First-principles data

Crystal, Space group, Functional, Remark, Result
beta-brass (CuZn), Pm3̄m, DFT (PBEsol), -, unit cell volume (Z = 1) 24.54 Å³
Ba₃Fe₂S₆, I4/mmm, HSE06 hybrid DFT, not the ground state, unit cell volume 568.2 Å³; number of formula units Z 2
Fe₃Ge, Pm3̄n, mBEEF, -, unit cell volume (8 atoms) 97.08 Å³; volume per atom 12.13 Å³
Sc₆Pd₂Ga₃Sn, I4mm, r2SCAN meta-GGA, -, unit cell volume 460.0 Å³; number of formula units Z 2; volume per atom 19.16 Å³